Task: estimate the PET-OMat-S (machine-learned potential) result for Cr2InC in No. 194 (remark: without LO-TO splitting).
Answer: highest Γ-point phonon frequency 634 1/cm

Task: estimate the DFT (r2SCAN) result for low-pressure Mg3BN3 (ε_biax = +1.5% in the (0001) plane, all other strains zero) (remark: without LO-TO splitting).
Answer: highest Γ-point phonon frequency 1830 1/cm

Task: estimate the r2SCAN+D3(BJ)-ATM result for K2TeCl4I2 in I4/mmm (at 4.5 GPa) (remark: without LO-TO splitting).
Answer: highest Γ-point phonon frequency 315 1/cm

Q: What does SevenNet-0 (machine-learned potential) give for BaGeN2 in No. 129 (remark: without LO-TO splitting)?
A: The highest Γ-point phonon frequency is 605 1/cm.

Task: estimate the SevenNet-0+D3(BJ) (machine-learned potential) result for Ag2InAsSe4 in No. 82 (remark: without LO-TO splitting).
Answer: highest Γ-point phonon frequency 182 1/cm

Task: estimate the DFT (r2SCAN) result for RbKPdBr4 in No. 47 (applied [001]–[100] shear of +1.12%) (remark: without LO-TO splitting).
Answer: highest Γ-point phonon frequency 245 1/cm

Q: What does PET-OMat-S (machine-learned potential) give for Pt3Ni7 in No. 12 (remark: without LO-TO splitting)?
A: The highest Γ-point phonon frequency is 252 1/cm.

Task: estimate the DFT (PBEsol) result for AgCuAl2 in No. 119 (remark: without LO-TO splitting).
Answer: highest Γ-point phonon frequency 318 1/cm